Simulation summary

- Ru3CuAl4 in P4/mmm: PET-OMAD-S (machine-learned potential) unit cell volume (Z = 1) 104.4 Å³, volume per atom 13.05 Å³
- NbSiSe in P4/nmm, tetragonal: r2SCAN+rVV10 unit cell volume (Z = 2) 110.8 Å³
- Ir2LaB2C in I4/mmm, tetragonal: DFT-PBEsol unit cell volume 154.6 Å³, number of atoms in the cell 12, volume per atom 12.88 Å³
- rock-salt BaTe in Fm-3m, cubic: DFT-PBE unit cell volume 352.6 Å³, number of atoms in the cell 8
- L12 Pt3Ag in Pm-3m, cubic: DFT-PBE unit cell volume (4 atoms) 63.81 Å³
- LiMnSb in P4/nmm: MACE-MPA-0 (machine-learned potential) (remark: not the ground state) unit cell volume (Z = 2) 130.7 Å³
- Na4KRbH6 in C2/m, monoclinic: DFT-r2SCAN unit cell volume 427.5 Å³, number of formula units Z 2, volume per atom 17.81 Å³
- SnV2SiO8 in Imm2, orthorhombic: MACE-MPA-0 (machine-learned potential) unit cell volume 247.4 Å³, number of atoms in the cell 24, volume per atom 10.31 Å³
- GaBAs2 in P-6m2, hexagonal: DFT (LDA) unit cell volume 86.10 Å³, number of formula units Z 1
- Ga2Zn3CdAg2S8 in P1, triclinic: DFT-PBEsol unit cell volume 331.5 Å³, number of formula units Z 1
- Ga6CoCa in P4/mmm, tetragonal: DFT-r2SCAN unit cell volume (Z = 1) 140.6 Å³
- VSbO5 in C2/c, monoclinic: r2SCAN+U unit cell volume 385.3 Å³, number of atoms in the cell 28
- AuYTe2 in R-3m, rhombohedral: PET-OMat-S (machine-learned potential) unit cell volume (hexagonal axes, Z = 3) 456.9 Å³
- AlGa2Fe9 in I4/mmm, tetragonal: PET-OMat-S (machine-learned potential) unit cell volume 284.0 Å³, number of formula units Z 2, volume per atom 11.83 Å³
- In3Ru2Ta3 in P-62m, hexagonal: DFT (LDA) unit cell volume (Z = 1) 139.9 Å³
- LaBr3 in Cmcm, orthorhombic: SevenNet-l3i5+D3(BJ) (machine-learned potential) unit cell volume (Z = 4) 487.5 Å³